DFT results

At the r²SCAN+rVV10 level, cesium sodium cadmium chloride (CsNaCdCl4) (P2_1/m, no. 11) shows a unit-cell volume (Z = 2) of 424.9 Å³ and a volume per atom of 30.35 Å³.
According to rev-vdW-DF2, NbZr3Se6Te2 (P3m1) has a unit cell volume (Z = 1) of 305.9 Å³.
According to r²SCAN+rVV10, Al2SnAs2 (I41md) has a volume of the unit cell of 505.8 Å³ and a number of atoms in the cell of 20.
At the r²SCAN+rVV10 level, LiF·2H2O (P42/m) shows a unit cell volume (32 atoms) of 283.8 Å³ and a volume per atom of 8.870 Å³.
According to r2SCAN, calcium mercury copper phosphide (Ca2HgCuP2) (P-6m2, no. 187) has a conventional cell volume (6 atoms) of 125.0 Å³ and a volume per atom of 20.84 Å³.
At the r²SCAN+D3(BJ)-ATM level, sodium gallium selenide (NaGaSe2) (I-42d, no. 122) shows a volume of the conventional unit cell (16 atoms) of 413.5 Å³.
At the r²SCAN+D3(BJ)-ATM+SOC level, Al6P2As3Sb (P-4m2, no. 115) shows a unit-cell volume (Z = 1) of 273.7 Å³ and a volume per atom of 22.81 Å³.
According to r2SCAN, Zn3Al2S5Se (R3, no. 146) has a conventional cell volume (hexagonal axes, 33 atoms) of 701.1 Å³ and a volume per atom of 21.25 Å³.